Simulation summary

formula, space group, functional, mean distance from As to its 3 nearest neighbours [Å]
Rb8Na4BiAs3, Imm2, DFT-PBEsol, 3.144